Computed values

With r2SCAN meta-GGA, we obtain for intermetallic Ca3NiSn4 (Pmmn) a reflectance at a wavelength of 450 nm of 52 %, a reflectance at a wavelength of 550 nm of 50 %, a reflectance at a wavelength of 633 nm of 48 % and a reflectance at a wavelength of 650 nm of 49 %.
Calculations on the barium strontium platinum silicide BaSrPtSi (R3m) with r2SCAN+rVV10 yield a reflectance at a wavelength of 450 nm of 43 %, a reflectance at a wavelength of 550 nm of 50 %, a reflectance at a wavelength of 633 nm of 58 % and a reflectance at a wavelength of 650 nm of 59 %.
Calculations on HfZrCTe (P-3m1) with r2SCAN meta-GGA yield a reflectance at a wavelength of 450 nm of 35 %, a reflectance at a wavelength of 550 nm of 42 %, a reflectance at a wavelength of 633 nm of 50 % and a reflectance at a wavelength of 650 nm of 51 %.
With r2SCAN+rVV10, we obtain for intermetallic Ca2InBi3 (C2/c) a reflectance at a wavelength of 450 nm of 51 %, a reflectance at a wavelength of 550 nm of 55 %, a reflectance at a wavelength of 633 nm of 62 % and a reflectance at a wavelength of 650 nm of 63 %.
Calculations on intermetallic Mg9GaSn2 (P4/mmm) with r2SCAN meta-GGA yield a reflectance at a wavelength of 450 nm of 75 %, a reflectance at a wavelength of 550 nm of 78 %, a reflectance at a wavelength of 633 nm of 75 % and a reflectance at a wavelength of 650 nm of 74 %.
Calculations on the platinum silver silicide Pt5AgSi (P4/mmm) with r2SCAN meta-GGA yield a reflectance at a wavelength of 450 nm of 59 %, a reflectance at a wavelength of 550 nm of 64 %, a reflectance at a wavelength of 633 nm of 64 % and a reflectance at a wavelength of 650 nm of 64 %.
With r2SCAN meta-GGA, we obtain for intermetallic SrCuSn (P-6m2) a reflectance at a wavelength of 450 nm of 34 %, a reflectance at a wavelength of 550 nm of 49 %, a reflectance at a wavelength of 633 nm of 54 % and a reflectance at a wavelength of 650 nm of 56 %.
Calculations on intermetallic La2Ag2Sn (Immm) with r2SCAN meta-GGA yield a reflectance at a wavelength of 450 nm of 50 %, a reflectance at a wavelength of 550 nm of 50 %, a reflectance at a wavelength of 633 nm of 52 % and a reflectance at a wavelength of 650 nm of 53 %.